Calculated properties

We ran an optimally tuned hybrid (PBE-based) on NaB3 (space group P4/mbm) and found that its computed energy difference ΔEg between the smallest direct and fundamental band gaps using the optimally tuned (OT) hybrid is 0.00 eV, its SR exact-exchange weight from optimal tuning is 26.5 % and its mean-square spread of the Wannier orbital chosen for optimal tuning is 2.09 Å².